ZrAuAl [P6₃mc] | r2SCAN meta-GGA | permittivity at 633 nm (ε1): 8.9 | permittivity at 633 nm (ε2): 24
Y₂AgGa₂ [C2/m] | r2SCAN meta-GGA | permittivity at 633 nm (ε1): -3.8 | permittivity at 633 nm (ε2): 12
ordered Zr₃In₀.₅Ga₀.₅ [Pm-3] | r2SCAN meta-GGA | permittivity at 633 nm (ε1): -6.8 | permittivity at 633 nm (ε2): 23
TbAl₄ [Imma] | r2SCAN meta-GGA | permittivity at 633 nm (ε1): -6.9 | permittivity at 633 nm (ε2): 39
CuIr₂Te₄ [Fd-3m] | r2SCAN meta-GGA | permittivity at 633 nm (ε1): 13 | permittivity at 633 nm (ε2): 13
ScRuZn [I4mm] | r2SCAN meta-GGA | permittivity at 633 nm (ε1): 7.3 | permittivity at 633 nm (ε2): 21
VMnNiPt [Pmmm] | r2SCAN meta-GGA | permittivity at 633 nm (ε1): 11 | permittivity at 633 nm (ε2): 52
LaSc₅Ru₆ [Immm] | r2SCAN meta-GGA | permittivity at 633 nm (ε1): 1.9 | permittivity at 633 nm (ε2): 15
Li2La2Ge3 [Cmcm] | r2SCAN meta-GGA | permittivity at 633 nm (ε1): 11 | permittivity at 633 nm (ε2): 17
PdAu₃In₃Sn₃ [P3m1] | r2SCAN meta-GGA | permittivity at 633 nm (ε1): -20 | permittivity at 633 nm (ε2): 29
WPt [Pmma] | r2SCAN meta-GGA | permittivity at 633 nm (ε1): 5.6 | permittivity at 633 nm (ε2): 25
LaCu₃In₂ [Cmmm] | r2SCAN meta-GGA | permittivity at 633 nm (ε1): -8.6 | permittivity at 633 nm (ε2): 19
Ag2SnTe3 [Imm2] | r²SCAN+rVV10 | permittivity at 633 nm (ε1): 7.0 | permittivity at 633 nm (ε2): 5.0
Sr₂Pt₄InBi₃ [P-4m2] | r²SCAN+rVV10 | permittivity at 633 nm (ε1): -4.8 | permittivity at 633 nm (ε2): 16
Pd₅Au₂Zn [I4/mmm] | r2SCAN meta-GGA | permittivity at 633 nm (ε1): -10 | permittivity at 633 nm (ε2): 15
Ti3Nb2Ga2 [R-3m] | r2SCAN meta-GGA | permittivity at 633 nm (ε1): 2.2 | permittivity at 633 nm (ε2): 27